Simulation summary

orthorhombic AuPt2Sr2 in Immm | r²SCAN | second-order elastic constant C11 141 GPa | second-order elastic constant C12 91.3 GPa | second-order elastic constant C13 43.2 GPa | second-order elastic constant C22 133 GPa | second-order elastic constant C23 50.9 GPa | second-order elastic constant C33 115 GPa
triclinic Cs2Mg(H2P2O7)2·2H2O in P-1 | r²SCAN | second-order elastic constant C44 8.3 GPa | second-order elastic constant C55 7.6 GPa | second-order elastic constant C66 10.9 GPa | second-order elastic constant C14 -0.2 GPa | second-order elastic constant C15 1.6 GPa | second-order elastic constant C16 9.6 GPa
Mg3FeCr8O16 in P1 | r2SCAN+U | second-order elastic constant C45 -0.7 GPa | second-order elastic constant C46 -1.1 GPa | second-order elastic constant C56 23.0 GPa
monoclinic N5Zr6 in C2/m | r²SCAN | second-order elastic constant C11 384 GPa | second-order elastic constant C12 141 GPa | second-order elastic constant C13 154 GPa | second-order elastic constant C22 385 GPa | second-order elastic constant C23 151 GPa | second-order elastic constant C33 377 GPa
orthorhombic Ni2V in Cmcm | r²SCAN | second-order elastic constant C44 127 GPa | second-order elastic constant C55 141 GPa | second-order elastic constant C66 125 GPa
monoclinic GeO2V in C2/m | r2SCAN+U | second-order elastic constant C44 51.3 GPa | second-order elastic constant C55 44.8 GPa | second-order elastic constant C66 49.7 GPa | second-order elastic constant C15 3.0 GPa | second-order elastic constant C25 -7.7 GPa | second-order elastic constant C35 -3.8 GPa
monoclinic BiO6SbSr2 in C2/m | r²SCAN | second-order elastic constant C11 227 GPa | second-order elastic constant C12 66.1 GPa | second-order elastic constant C13 105 GPa | second-order elastic constant C22 212 GPa | second-order elastic constant C23 110 GPa | second-order elastic constant C33 222 GPa
orthorhombic AgAsPd2 in Cmcm | r²SCAN | second-order elastic constant C44 32.5 GPa | second-order elastic constant C55 55.9 GPa | second-order elastic constant C66 32.8 GPa
hexagonal BiC2Hf4S in P-6m2 | r²SCAN | second-order elastic constant C11 253 GPa | second-order elastic constant C12 97.4 GPa | second-order elastic constant C13 105 GPa | second-order elastic constant C33 262 GPa | second-order elastic constant C44 100 GPa
InGaTe3 in Cc | r2SCAN+rVV10 | second-order elastic constant C46 -5.4 GPa
orthorhombic C13H14Cl2CoN2 in Imm2 | r2SCAN+rVV10 | second-order elastic constant C44 12.5 GPa | second-order elastic constant C55 7.6 GPa | second-order elastic constant C66 6.9 GPa
rhombohedral Pd2Te3 in R-3m | r2SCAN+rVV10 | second-order elastic constant C11 128 GPa | second-order elastic constant C12 58.5 GPa | second-order elastic constant C13 43.8 GPa | second-order elastic constant C33 74.4 GPa | second-order elastic constant C44 30.2 GPa | second-order elastic constant C14 15.3 GPa